Crystal & Space group & Functional & V$_{zz}$(K) [10²¹ V/m²] & η$_Q$(K) & ³⁹K pure quadrupole resonance frequency [MHz] & Magnitude of e²qQ/h for ³⁹K [MHz] \\
\hline
KGeIO6 & P312 & r²SCAN & -2.75 & 0.00 & 2.00 & 4.00 \\